DFT results

| crystal | symmetry | functional | remark | result |
|---|---|---|---|---|
| Co5Ge5Li3ScTiV3 | Cm | r2SCAN+rVV10 | - | unit cell volume 455.4 Å³; number of atoms in the cell 36; volume per atom 12.65 Å³ |
| CdLi2Sn | F-43m | PET-MAD-S 1.6 (machine-learned potential) | - | cell volume 308.2 Å³; number of atoms in the cell 16 |
| AlBS4Zn | I-4 | OFR2 | - | volume of the conventional unit cell (Z = 2) 257.6 Å³ |
| SrNiCuSi | P-6m2 | PBEsol | - | cell volume V (Z = 2) 147.9 Å³ |
| AuBO2 | C2/c | LDA | doubtful: it relaxed to a cell whose proportions differ from the given one's by over 8% | unit-cell volume 192.4 Å³; number of formula units Z 4 |
| ordered TiGe0.25Si1.75 | I212121 | r2SCAN | - | unit cell volume (48 atoms) 681.1 Å³ |
| TeZn | I4/m | PBEsol | - | unit-cell volume 533.0 Å³; number of atoms in the cell 16; volume per atom 33.32 Å³ |
| kagome-staircase Ni3O8V2 | - | r2SCAN+U, at 300 K with vibrations | - | cell volume V (Z = 4) 562.1 Å³ |
| HfIrO8Ru2 | Pmmm | MACE-MPA-0 (machine-learned potential) | - | conventional cell volume (Z = 1) 138.4 Å³ |
| Co2Al3 | P-3m1 | r2SCAN | - | volume of the conventional unit cell 66.58 Å³; number of formula units Z 1 |
| FeSi-type RuSi | - | PBE | - | cell volume 106.1 Å³; number of formula units Z 4 |
| CaMnSb2 | Pnma | r2SCAN+rVV10 | - | volume of the unit cell (16 atoms) 410.1 Å³; volume per atom 25.63 Å³ |